Calculated properties

NiO$_{12}$Re$_{2}$Sr$_{4}$ in R$\bar{3}$m, rhombohedral
functional: r2SCAN+U
electron effective mass: 2.20 m0

BiGaO$_{5}$Sr$_{2}$ in Cmc2$_{1}$, orthorhombic
functional: r²SCAN
electron effective mass: 0.76 m0

PbNiC2O6 in R-3m, at 5 GPa
functional: LAK
remark: doubtful
electron effective mass: 1.80 m0

Te2Se in P63mc
functional: TASK
electron effective mass: 0.16 m0